{"formula": "AuPd4", "sg": "#71", "xc": "DFT-PBEsol", "cell volume (Z = 2) [Å³]": 150.3, "volume per atom [Å³]": 15.03}
{"formula": "AgCd2InSe4", "sg": "#8", "xc": "SOGGA", "cell volume V (16 atoms) [Å³]": 439.3}
{"formula": "As2Au3Na3", "sg": "#166", "xc": "DFT-r2SCAN", "unit cell volume (hexagonal axes, Z = 3) [Å³]": 550.8}
{"formula": "lutetium niobate", "sg": "#141", "xc": "MACE-MPA-0 (machine-learned potential)", "unit cell volume (24 atoms) [Å³]": 345.2}
{"formula": "ordered Ta1.5Nb1.5CP2", "sg": "#164", "xc": "DFT-PBEsol", "unit cell volume [Å³]": 170.4, "number of atoms in the cell": 12}
{"formula": "nitrogen(III) fluoride", "sg": "#173", "xc": "r²SCAN+rVV10", "cell volume (Z = 2) [Å³]": 115.4}
{"formula": "L12 Ag3Au", "xc": "EAM (force field)", "conventional cell volume [Å³]": 67.25, "number of formula units Z": 1, "volume per atom [Å³]": 16.81}
{"formula": "AlAu4LaZn2", "sg": "#166", "xc": "DFT-r2SCAN", "conventional cell volume (hexagonal axes, 24 atoms) [Å³]": 460.6}